## SrIn2P2 [P63/mmc, hexagonal]
HSE06 results
minimum vertical separation between the two lowest conduction bands near the CBM (HSE06, up to 5 eV): 0.73 eV

## InAlTe3 [Cc, monoclinic]
HSE06 results
minimum vertical separation between the two lowest conduction bands near the CBM (HSE06, up to 5 eV): 0.18 eV